Crystal  Symmetry  System  Theory  Remark  Result
C6H5ClN6  Pc  -  r2SCAN+rVV10  -  principal component of the electric field gradient at the chlorine site 33.4 ×10²¹ V/m²; ηQ(Cl) 0.18; absolute value of the nuclear quadrupole coupling constant of chlorine 66.0 MHz; highest ν_NQR(Cl) 33.2 MHz
amorphous Si13Sb7Te80  -  -  r2SCAN+rVV10  a learned potential made the glass  material density 5.269 g cm⁻³; Young's modulus 18.957 GPa; average atomic coordination 2.447; mean nearest-neighbour bond distance 2.713 angstrom; formation energy per atom 0.057 eV/atom
CuHg2GaSe3S  Cm  ordered Cm structure with 50% unlike-atom pairs  HSE06  doubtful: it includes the strain energy of another functional's geometry  energy measured from that of the Cm ordering with an unlike-pair fraction of 67% -3.800 meV/atom
stannous sulfide (SnS)  P-1  -  r2SCAN+SOC  The undoped crystal's own electrons and holes change the coefficient by 10 μV/K or more up to 10¹⁸ per cm³ at 900 K, and the second set's often at heavier doping and lower temperature too. Those values hang on the gap, and on giving electrons and holes the same relaxation time. r2SCAN usually makes a gap too narrow. HSE06 gives these bands a gap of 0.99 eV  600 K thermoelectric power (TEP) without doping -168 uV/K; 900 K thermoelectric power (TEP) without doping -168 uV/K
rhombohedral neodymium oxide fluoride  -  at a temperature of 300 K  r2SCAN  -  frequency below which phonons contribute 50% of κL in 100 nm grains 99 1/cm; frequency below which phonons contribute 90% of κL in 100 nm grains 213 1/cm
KYbSiS4  P21  -  r2SCAN  -  rms displacement u_rms of K along [100] at T = 298 K 0.186 angstrom; rms vibrational amplitude of K in the b direction at 298 K 0.185 angstrom; square root of the c-axis mean-square displacement (MSD) of K at 298 K 0.134 angstrom; rms displacement u_rms of Yb along [100] at T = 298 K 0.093 angstrom; rms vibrational amplitude of Yb in the b direction at 298 K 0.106 angstrom; square root of the c-axis mean-square displacement (MSD) of Yb at 298 K 0.112 angstrom
Nb2W5  R-3m  -  PBEsol  -  density of states N(E) averaged over approximately EF ± 0.2 eV 0.411 states/eV per atom
SrY2S4  I-42d  -  r2SCAN  -  principal component of the electric field gradient at the sulfur site 2.44 ×10²¹ V/m²; ηQ(S) 0.66; absolute value of the nuclear quadrupole coupling constant of sulfur 4.10 MHz; highest ν_NQR(S) 2.19 MHz